Simulation summary

compound & symmetry & functional & remark & formation energy [eV per atom] & measured \\
\hline
Cs2UBr5Cl & I4mm & r2SCAN+U & - & -2.0 & - \\
ZrTi₂CuCd₂ & I4/mmm & PBEsol & - & -0.1 & - \\
MnTe & Fm3̄m & RPA@PBEsol & not the ground state; doubtful: it includes the strain energy of another functional's geometry & -0.3 & MnTe (NiAs type, P63/mmc): formation enthalpy = -111.3 kJ/mol \\
r-BS & - & r2SCAN+rVV10 & - & -0.5 & - \\